Calculated properties

r²SCAN+rVV10 run on SmCsSe2 (R-3m) finished: unit cell volume (hexagonal axes) = 398.4 Å³, number of atoms in the cell = 12
r²SCAN+rVV10 run on HgGeI4 (C2/m) finished: unit cell volume (Z = 2) = 429.6 Å³, volume per atom = 35.80 Å³
vdW-DF-cx run on Zn2NI (Pnma) finished: unit cell volume (Z = 4) = 311.8 Å³, volume per atom = 19.49 Å³
r2SCAN run on Zr2GeN4 (I-42d) finished: unit cell volume = 366.8 Å³, number of atoms in the cell = 28
SevenNet-l3i5 (machine-learned potential) run on Ni3Co6NbTi2 (R3m) finished: unit cell volume (hexagonal axes, 36 atoms) = 424.7 Å³
PET-OMAD-S (machine-learned potential) run on Cd2Cu (Fm-3m) finished: unit cell volume = 234.2 Å³, number of formula units Z = 4, volume per atom = 19.51 Å³
SevenNet-0 (machine-learned potential) run on Pd6TaMg (P4/mmm) finished: unit cell volume (8 atoms) = 125.8 Å³, volume per atom = 15.72 Å³
r2SCAN run on La3CSb (P63/mmc) finished: unit cell volume = 275.8 Å³, number of formula units Z = 2, volume per atom = 27.58 Å³
r²SCAN+D3(BJ)-ATM+SOC run on HgPd5 (C2/m) finished: unit cell volume = 186.5 Å³, number of atoms in the cell = 12
r2SCAN run on Sc15CmO24 (R-3) finished: unit cell volume (hexagonal axes, 120 atoms) = 1459 Å³
rVV10 run on As2SeSBr2 (Pm) finished: unit cell volume (Z = 1) = 159.4 Å³
r2SCAN run on Al5Ca3NaSiO13 (P1) finished: unit cell volume = 335.3 Å³, number of formula units Z = 1
PET-OMat-S+D3(BJ) (machine-learned potential) run on Zn4Mg4S7Se (P3m1) finished: unit cell volume (16 atoms) = 339.8 Å³, volume per atom = 21.24 Å³
r2SCAN run on Al6YCa (P4/mmm) finished: unit cell volume = 154.2 Å³, number of atoms in the cell = 8, volume per atom = 19.28 Å³
HSE06 run on Ga2CaGeO6 (R-3) finished: unit cell volume (hexagonal axes, Z = 3) = 360.8 Å³
r²SCAN0 run on TlNaS (P3m1) finished: unit cell volume (Z = 1) = 80.74 Å³, volume per atom = 26.91 Å³
r²SCAN+rVV10 run on Rh2ZnSiS6 (R-3m) finished: unit cell volume (hexagonal axes, 30 atoms) = 518.7 Å³, volume per atom = 17.29 Å³
r2SCAN run on SrOsO4 (Pc) finished: unit cell volume (Z = 2) = 160.0 Å³
r²SCAN+rVV10 run on MgNd2Sb4 (P-4m2) finished: unit cell volume (7 atoms) = 205.5 Å³
r2SCAN run on Cu2SrBa3Se4 (I-42m) finished: unit cell volume = 4968 Å³, number of formula units Z = 16
r²SCAN+rVV10 run on MgSr2BaO (P4/mmm) finished: unit cell volume = 155.2 Å³, number of formula units Z = 1
HSE03+SOC run on V4C (I41/amd) finished: unit cell volume = 232.3 Å³, number of formula units Z = 4
r²SCAN+D3(BJ) run on cubic HgTe (F-43m) finished: unit cell volume (Z = 4) = 279.3 Å³
r2SCAN run on Cu2TaZr (P-6m2) finished: unit cell volume (4 atoms) = 64.65 Å³